Computed values

- LiVF₃ (space group R3c): r²SCAN+U conventional cell volume (hexagonal axes) 326.4 Å³, number of formula units Z 6, volume per atom 10.88 Å³
- FeCoPtNi (space group P4mm): PBE cell volume 50.00 Å³, number of formula units Z 1, volume per atom 12.50 Å³
- Cd₃Hg₂SeTe₄ (space group I4̄m2): PET-OMat-S+D3(BJ) (machine-learned potential) conventional cell volume 674.7 Å³, number of atoms in the cell 20
- Zn₂MnO₃ (space group P3̄m1): PBEsol volume of the unit cell (Z = 1) 60.30 Å³
- LaCu₂Al (space group P6₃/mmc): PBEsol volume of the unit cell 153.5 Å³, number of atoms in the cell 8
- SnTi₂Te₆ (space group C2/m): LDA volume of the conventional unit cell 494.3 Å³, number of formula units Z 2
- Ta3NbW2C6 (space group P-62m): r2SCAN cell volume 133.9 Å³, number of formula units Z 1
- Zr6CP2 (space group C2/m): r2SCAN conventional cell volume 327.6 Å³, number of formula units Z 2
- YSc2ZrS4 (space group P2/m): r2SCAN volume of the unit cell 148.3 Å³, number of formula units Z 1
- beta-PbO₂ (space group P4₂/mnm): revTPSS unit-cell volume 86.70 Å³, number of formula units Z 2
- CuBiCl4 (space group Cmmm): SevenNet-l3i5 (machine-learned potential) volume of the unit cell 331.6 Å³, number of formula units Z 2
- Zn3N2 (space group R-3c): vdW-DF2 unit cell volume (hexagonal axes, 30 atoms) 374.4 Å³, volume per atom 12.48 Å³